Fe3W3C (cubic, Fd-3m, 112 atoms per cell) | measured | unit cell volume 1350 Å³